Computed values

Q: What does r2SCAN meta-GGA give for La6Pt2N (space group No. 14)?
A: The unit cell volume (18 atoms) is 513.7 Å³.

Task: estimate the r2SCAN meta-GGA result for Ta8Pt2C7 (space group P-3m1).
Answer: unit cell volume (Z = 1) 206.7 Å³

Task: estimate the r2SCAN meta-GGA result for La2Ni3ZnP4 (space group No. 115).
Answer: unit cell volume 160.1 Å³ and number of atoms in the cell 10

Task: estimate the r2SCAN meta-GGA result for ZnAl3 (space group Pm-3m).
Answer: unit cell volume 62.72 Å³, number of formula units Z 1 and volume per atom 15.68 Å³

Q: What does r2SCAN meta-GGA give for Sc2ZrNiCu2Al2Ga (space group Amm2)?
A: The unit cell volume (18 atoms) is 290.2 Å³.

Task: estimate the LAK result for Ti8V3CrIr4 (space group No. 221) (remark: doubtful).
Answer: unit cell volume (Z = 1) 246.4 Å³ and volume per atom 15.40 Å³

Task: estimate the SevenNet-0 (machine-learned potential) result for ordered GaAs0.5Sb0.5 (space group No. 38).
Answer: unit cell volume (32 atoms) 854.7 Å³ and volume per atom 26.71 Å³

Q: What does MACE-MPA-0 (machine-learned potential) give for Ba2Zn2As2O (space group I4/mmm)?
A: The unit cell volume (14 atoms) is 330.2 Å³.

Q: What does r2SCAN meta-GGA give for LiAgTcCl6 (space group No. 163)?
A: The unit cell volume (18 atoms) is 402.3 Å³.

Q: What does vdW-DF-cx give for thorium dodecaboride (ThB12) (space group No. 225)?
A: The unit cell volume (52 atoms) is 438.3 Å³ and the volume per atom is 8.429 Å³.

Q: What does DFT-LDA give for ScGe2SbS5 (space group No. 156)?
A: The unit cell volume is 183.3 Å³, the number of atoms in the cell is 9 and the volume per atom is 20.37 Å³.

Task: estimate the SCAN+rVV10 result for AuSeH (space group P-1).
Answer: unit cell volume 125.5 Å³ and number of formula units Z 2

Q: What does r2SCAN meta-GGA give for Sc2ZnGa2 (space group No. 12)?
A: The unit cell volume (Z = 4) is 367.0 Å³.

Task: estimate the r2SCAN meta-GGA result for Ti3Mn2Pd (space group No. 123).
Answer: unit cell volume (Z = 1) 82.92 Å³

Task: estimate the PET-OMAD-S (machine-learned potential) result for Pd3Mg (space group No. 139).
Answer: unit cell volume (Z = 2) 119.6 Å³ and volume per atom 14.94 Å³

Q: What does PET-OMAD-S (machine-learned potential) give for CaTiN2 (space group No. 59)?
A: The unit cell volume is 104.1 Å³ and the number of formula units Z is 2.

Task: estimate the HSE06 hybrid DFT result for BaIr2Cd (space group No. 166).
Answer: unit cell volume (hexagonal axes, 12 atoms) 310.3 Å³ and volume per atom 25.85 Å³

Q: What does r2SCAN meta-GGA give for ScZrW4 (space group F-43m)?
A: The unit cell volume (Z = 4) is 441.6 Å³.

Task: estimate the DFT (PBEsol) result for Cs3LaLu2S6 (space group No. 12).
Answer: unit cell volume (24 atoms) 679.2 Å³

Q: What does DFT (PBE) give for PbRuO3 (space group No. 221)?
A: The unit cell volume (5 atoms) is 63.25 Å³ and the volume per atom is 12.65 Å³.

Q: What does PBE+U give for GdPrNi7P4 (space group No. 31)?
A: The unit cell volume (26 atoms) is 359.1 Å³.

Q: What does r2SCAN meta-GGA give for Hf3Au (space group No. 223)?
A: The unit cell volume is 161.0 Å³ and the number of formula units Z is 2.

Q: What does DFT (PBEsol) give for Ge6O (space group P-31c)?
A: The unit cell volume is 231.9 Å³ and the number of formula units Z is 2.

Task: estimate the r2SCAN meta-GGA result for HfRuRhIn (space group No. 216).
Answer: unit cell volume 264.2 Å³, number of formula units Z 4 and volume per atom 16.51 Å³

Task: estimate the r2SCAN meta-GGA result for NbGeO4 (space group Cmmm).
Answer: unit cell volume 126.3 Å³, number of formula units Z 2 and volume per atom 10.53 Å³

Task: estimate the r2SCAN meta-GGA result for CaTiVCoCu (space group No. 164).
Answer: unit cell volume (60 atoms) 1138 Å³ and volume per atom 18.97 Å³

Task: estimate the r2SCAN+rVV10 result for mitrofanovite Pt3Te4 (space group No. 166).
Answer: unit cell volume (hexagonal axes, 21 atoms) 497.5 Å³

Q: What does MACE-MPA-0 (machine-learned potential) give for GeSi3O8 (space group No. 81)?
A: The unit cell volume is 191.4 Å³ and the number of formula units Z is 1.

Task: estimate the r2SCAN meta-GGA result for ordered Ba0.5Ca1.5ScTaO6 (space group No. 201).
Answer: unit cell volume (40 atoms) 508.8 Å³ and volume per atom 12.72 Å³

Task: estimate the DFT-LDA result for Sc2GeSnO7 (space group No. 8).
Answer: unit cell volume 284.8 Å³, number of formula units Z 2 and volume per atom 12.94 Å³

Q: What does r2SCAN meta-GGA give for Ag3AuIn (space group No. 62)?
A: The unit cell volume (Z = 4) is 365.6 Å³.

Q: What does r2SCAN+U give for SrMn2F6 (space group Pbcn)?
A: The unit cell volume (36 atoms) is 509.8 Å³.